When ordered In0.4Al0.6P(11-20) surface in R3m (slab thickness = 6.0 Å) is calculated with PBEsol+D3(BJ), the E_vac − E_VBM is 5.55 eV.

We ran r2SCAN meta-GGA on BaY2Si2O7F2(1 0 -3) surface in P-1 (terminated by a half layer of O, with a half layer of O and F beneath, from the bulk band edges) and found that its E_vac − E_VBM is 7.33 eV.